Calculated properties

r²SCAN gives Ir-193 Moessbauer spectrometry of NbV$_4$Ir$_5$ (space group P4/mmm) a mean isomer shift against Ir metal of 1.25 mm/s.